compound & space group & theory & remark & result \\
\hline
Si6TaTi2 & C222 & r2SCAN & - & unit cell volume 254.1 Å³; number of formula units Z 2 \\
LiLa4Zn3 & I4/mmm & r2SCAN & - & unit cell volume 432.0 Å³; number of atoms in the cell 16 \\
OSZn2 & Cm & PBEsol & - & unit cell volume 363.3 Å³; number of formula units Z 6 \\
Fe2GaSi & Fm-3m & r2SCAN & - & unit cell volume 176.5 Å³; number of atoms in the cell 16 \\
alpha-OSn & P4/nmm & PBE+D3(BJ) & - & unit cell volume (Z = 2) 70.03 Å³ \\
KHo(CO3)2 & C2/c & r2SCAN & - & unit cell volume (Z = 4) 513.2 Å³ \\
Cd2STe3Zn2 & P3m1 & PET-OMAD-S (machine-learned potential) & - & unit cell volume 230.0 Å³; number of atoms in the cell 8 \\
K2TiN2 & P-3m1 & PET-MAD-S 1.6 (machine-learned potential) & - & unit cell volume (Z = 1) 93.06 Å³ \\
Cu2SiSe3 & Cc & PET-OMAD-S (machine-learned potential) & - & unit cell volume 486.1 Å³; number of atoms in the cell 24 \\
Ru2TaTi & Fm-3m & r2SCAN & - & unit cell volume (Z = 4) 241.1 Å³ \\
LaAu3Al3 & Pmmn & r2SCAN & - & unit cell volume (Z = 2) 272.3 Å³ \\
Cd13Te16Tl2 & P-4m2 & r²SCAN+rVV10 & - & unit cell volume 1084 Å³; number of formula units Z 1; volume per atom 34.97 Å³ \\
AlGaS3 & R3c & PET-OMat-S (machine-learned potential) & - & unit cell volume (hexagonal axes, 30 atoms) 543.4 Å³ \\
Sn2SSe & R-3m & PBEsol & - & unit cell volume (hexagonal axes) 298.6 Å³; number of atoms in the cell 12 \\
Hg2NaPb2Sr & P-6m2 & PBE & - & unit cell volume 181.7 Å³; number of formula units Z 1 \\
H4Mg2NiTi & P4/mmm & PBEsol & - & unit cell volume 73.92 Å³; number of atoms in the cell 8 \\
TiSn2SiO8 & P-1 & rigid-ion Morse (force field) & - & unit cell volume (Z = 1) 127.4 Å³ \\
BiGeRbS4 & P21/c & r2SCAN & - & unit cell volume (Z = 4) 789.6 Å³ \\
Mg2Pb & Fm-3m & PBE+D3 & - & unit cell volume (12 atoms) 320.5 Å³ \\
Cu2Si3Sr3 & Amm2 & r2SCAN & - & unit cell volume 414.7 Å³; number of atoms in the cell 16 \\
Cl4Zr & P2/c & PBE+D3(BJ) & doubtful & unit cell volume 275.5 Å³; number of atoms in the cell 10 \\
Ir2NbRh & P4/mmm & SG4 & - & unit cell volume (Z = 1) 57.86 Å³ \\
CdPbSe2 & R-3m & PBEsol & - & unit cell volume (hexagonal axes) 303.0 Å³; number of atoms in the cell 12; volume per atom 25.25 Å³ \\
O6SrTeZr & P312 & N12 & - & unit cell volume (Z = 1) 132.2 Å³ \\